Simulation summary

According to the learned potential PET-MAD, at its own relaxed structure and not DFT's, strontium orthogermanate (Sr2GeO4) (P21/m) has an equilibrium volume predicted by a machine-learned interatomic potential of 15.22 Å^3/atom, an E_f (MLIP energies, MLIP-relaxed geometries) of -2.669 eV per atom and a ΔE_MLIP vs. competing phases (all phases MLIP-relaxed) of 90 meV/atom.